Simulation summary

[r2SCAN+rVV10 with HSE06 band edges] orthorhombic Ba5Sb4 (100) on cubic YNiBi (100): valence offset (film less substrate) = -0.50 eV, conduction offset (film less substrate) = 0.00 eV